triclinic C14H8N6S2 (space group P-1) by DFT (r2SCAN) -> electronic band gap at the r2SCAN level without SOC 2.77 eV
orthorhombic NbMo2ReS8 (space group Pmm2), P dopant on a S site (P_S) (next to 1 Mo and 2 Re), 1/16 substitution by r2SCAN+D3(BJ) -> a 3.202 angstrom, b-axis lattice constant 12.04 angstrom, lattice parameter c 5.547 angstrom, avg. dopant–NN distance (3 neighbors) 2.435 angstrom, volume change per atom -0.514 %
monoclinic La(SeO3)2 (space group C2/c) by DFT (r2SCAN) -> distance between the nearest selenium and oxygen atoms 1.67 angstrom, distance between the nearest lanthanum and oxygen atoms 2.52 angstrom
rhombohedral TiNb5N6 (space group R32) by SevenNet-l3i5 (machine-learned potential) -> wavenumber of the lowest-lying optical phonon at the Brillouin zone centre (negative if imaginary) 169.9 cm⁻¹
monoclinic KCdVBr6 (space group C2/c) by r2SCAN+U+rVV10 -> V_zz(K) -0.53 ×10²¹ V/m², K-site field-gradient asymmetry parameter 0.27, magnitude of the K quadrupole coupling constant 0.777 MHz, K NQR frequency ν_NQR (highest line) 0.393 MHz, V_zz(Cd) 1.35 ×10²¹ V/m², Cd-site field-gradient asymmetry parameter 0.76
hexagonal ScIr3B3 (space group P6_3/m), 193Ir Mössbauer spectroscopy by DFT (r2SCAN) -> Ir IS vs. Ir metal 0.58 mm/s
glassy Si0.36C0.52H0.12 (mass density 2.365 g cm⁻³) by r2SCAN+rVV10 (remark: a learned potential made the glass; this method failed its lab check; its conductivities tend to be low) -> Allen–Feldman thermal conductivity κ_AF at T = 100 K 0.428 W m-1 K-1, Allen–Feldman thermal conductivity κ_AF at T = 150 K 0.670 W m-1 K-1, Allen–Feldman thermal conductivity κ_AF at T = 200 K 0.843 W m-1 K-1, Allen–Feldman thermal conductivity κ_AF at T = 250 K 0.962 W m-1 K-1, Allen–Feldman thermal conductivity κ_AF at T = 400 K 1.15 W m-1 K-1, Allen–Feldman thermal conductivity κ_AF at T = 500 K 1.20 W m-1 K-1
RaSb2O6 (space group P-31m), +3% biaxial strain in the (0001) plane by PET-MAD-S 1.6 (machine-learned potential) -> average volume per atom 16.9 Å³ per atom
tetragonal Na3BiS4 (space group I-42m) by DFT (r2SCAN) -> conduction-band effective mass 0.69 m_0
maricite-type AgMnVO4 by r2SCAN+U -> V_zz(Ag) 8.16 ×10²¹ V/m², Ag-site field-gradient asymmetry parameter 0.38, V_zz(Mn) 5.32 ×10²¹ V/m², Mn-site field-gradient asymmetry parameter 0.67, magnitude of the Mn quadrupole coupling constant 42.5 MHz, Mn NQR frequency ν_NQR (highest line) 11.9 MHz
Sc2HfRh3Si3 (space group Amm2) by DFT (r2SCAN) -> mean interband ε″ (800–2500 nm) 23
cubic MoZn12 (space group Im-3) by hybrid DFT (HSE06) -> theoretical electronic band gap 0.00 eV
1L-α-In2Se3 (octahedral In down)/TaN(100) by r2SCAN+rVV10 (remark: the sheet didn't stay whole) -> interfacial spacing 2.55 angstrom, WF of the contact 3.14 eV, change in E_vac after adding the 2D layer 1.20 eV
tetragonal FePtAl2 (space group P4/mmm) by DFT (r2SCAN) -> ε_2^inter(0.5 eV) 37, ε_2^inter(0.75 eV) 14, ε_2^inter(1 eV) 8.1, ε_2^inter(1.25 eV) 10, ε_2^inter(1.5 eV) 13, ε_2^inter(2 eV) 16
monoclinic Sc4Ni2InGe4 (space group C2/m) by DFT (r2SCAN) -> ε_2^inter(3 eV) 16, ε_2^inter(5 eV) 9.3
orthorhombic LaCrO3(100)/cubic GaAs(110) heterojunction by r2SCAN+rVV10 with HSE06 band edges -> VBO (film − the substrate) -2.62 eV, CBO (film − the substrate) 0.484 eV